First-principles data

crystal	space group	case	theory	result	lab value
Pb3Se4Sr	Cmmm	-	PET-OMat-S (machine-learned potential)	lowest zone-center optical phonon frequency (negative if imaginary) 28.79 cm-1	-
LaNi2ScSn2	P-3m1	at 3 gigapascals	HSE06	lowest zone-center optical phonon frequency (negative if imaginary) 97.40 cm-1	-
VNi	P21/m	-1.6% uniaxial strain along [010]	PBEsol	lowest zone-center optical phonon frequency (negative if imaginary) 134.0 cm-1	-
MoSb4V	Cm	-	PET-OMAD-S (machine-learned potential)	lowest zone-center optical phonon frequency (negative if imaginary) 97.79 cm-1	-
Ni3C	R-3c	+1.2% biaxial strain in the (0001) plane	MACE-MPA-0 (machine-learned potential)	lowest zone-center optical phonon frequency (negative if imaginary) 114.8 cm-1	-
H2HfTe	I4mm	-	PET-OMat-S (machine-learned potential)	lowest zone-center optical phonon frequency (negative if imaginary) 132.6 cm-1	-
Br2CaZn	R-3m	using the CaHgBr2 cell parameters	PBEsol	lowest zone-center optical phonon frequency (negative if imaginary) -31.64 cm-1; direction-averaged optical dielectric constant 3.300; long-wavelength index of refraction (isotropic average) 1.817; n_e − n_o -0.159	-
CaCoAlSi2	I-4m2	-	PBEsol	lowest zone-center optical phonon frequency (negative if imaginary) 148.2 cm-1	-
Cu4HfSc	P4/mmm	-	HSE06	lowest zone-center optical phonon frequency (negative if imaginary) 86.79 cm-1	-
GaAl2P3	I-4m2	-	PBEsol	lowest zone-center optical phonon frequency (negative if imaginary) 106.8 cm-1; mean phonon thermal conductivity κ_ph at a temperature of 300 K 39.30 W m-1 K-1; κ_L perpendicular to c at 300 K 43.80 W m-1 K-1; average lattice thermal conductivity of the isotopically pure crystal at 300 K 40.11 W m-1 K-1	-
O8TiZn6	Fm-3m	-	PBEsol+U	lowest zone-center optical phonon frequency (negative if imaginary) 66.06 cm-1; direction-averaged optical dielectric constant 5.017; long-wavelength index of refraction (isotropic average) 2.240; n_e − n_o 0.000	-
L21 Cu2InSc	-	-	r²SCAN	lowest zone-center optical phonon frequency (negative if imaginary) 116.3 cm-1	-
S4Se2Sn3	C2/m	-1.5% strain applied along the [010] axis	r2SCAN+D3(BJ)	lowest zone-center optical phonon frequency (negative if imaginary) 52.20 cm-1	-
Cu2Ga2STe3	C2	(001) biaxial strain, ε = +1%	PET-MAD-S 1.6 (machine-learned potential)	lowest zone-center optical phonon frequency (negative if imaginary) 61.67 cm-1	-
Sn5S3Se2	R-3m	-	PBEsol	lowest zone-center optical phonon frequency (negative if imaginary) 29.51 cm-1	-
antiperovskite AlCCo3	-	-	MACE-MPA-0 (machine-learned potential)	lowest zone-center optical phonon frequency (negative if imaginary) 117.0 cm-1	-
As4Be2SiSn	I-4	(110) biaxial strain, ε = +0.8%	HSE06	lowest zone-center optical phonon frequency (negative if imaginary) 101.8 cm-1	-
AlAs3Ga3P	P3m1	(0001) biaxial strain, ε = -2%	PBEsol	lowest zone-center optical phonon frequency (negative if imaginary) 48.02 cm-1	-
In5PSb4	R3m	(0001) biaxial strain, ε = +3%	MACE-MPA-0 (machine-learned potential)	lowest zone-center optical phonon frequency (negative if imaginary) 26.84 cm-1	-
Nb5Ta2	R-3m	-	HSE06	lowest zone-center optical phonon frequency (negative if imaginary) 74.60 cm-1	-
Ge2MoNbSi2	Amm2	-	PBEsol	lowest zone-center optical phonon frequency (negative if imaginary) 141.4 cm-1	-
NbMoCo6	P4/mmm	-	MACE-MPA-0 (machine-learned potential)	lowest zone-center optical phonon frequency (negative if imaginary) 105.9 cm-1	-
Al2O4Zn spinel	-	(110) biaxial strain, ε = -1%	PBEsol	lowest zone-center optical phonon frequency (negative if imaginary) 188.3 cm-1; direction-averaged optical dielectric constant 3.468; long-wavelength index of refraction (isotropic average) 1.862	unstrained Al2O4Zn (gahnite (spinel), Fd-3m): refractive index 1.805 (at 589 nm, natural mineral)
β-O5V2	-	+1.2% strain applied along the [100] axis	HSE06+D3(BJ)	lowest zone-center optical phonon frequency (negative if imaginary) 90.09 cm-1	-
MnPd5	Cmmm	-	HSE06	lowest zone-center optical phonon frequency (negative if imaginary) 119.7 cm-1	-
Pb4Sr	I4/mmm	-	HSE06	lowest zone-center optical phonon frequency (negative if imaginary) 32.96 cm-1	-
Ag5Sn	C2	(100) biaxial strain, ε = -3%	PBEsol	lowest zone-center optical phonon frequency (negative if imaginary) 68.94 cm-1	-
AlNbRu2	Fm-3m	(001) biaxial strain, ε = +1.5%	LDA	lowest zone-center optical phonon frequency (negative if imaginary) 195.0 cm-1	-
GeHfRu4Zn2	P4/mmm	-	MACE-MPA-0 (machine-learned potential)	lowest zone-center optical phonon frequency (negative if imaginary) 75.88 cm-1	-
CuGaSe2	P3m1	-	PBEsol	lowest zone-center optical phonon frequency (negative if imaginary) 44.57 cm-1	-
hexagonal GeSb4Te7	P-3m1	+1.5% uniaxial strain along [11-20], other dimensions held	rVV10	lowest zone-center optical phonon frequency (negative if imaginary) -37.10 cm-1	-
Al2GaN3	Immm	at 2 gigapascals	PBEsol	lowest zone-center optical phonon frequency (negative if imaginary) 196.0 cm-1; mean phonon thermal conductivity κ_ph at a temperature of 300 K 26.99 W m-1 K-1; average lattice thermal conductivity of the isotopically pure crystal at 300 K 27.18 W m-1 K-1	-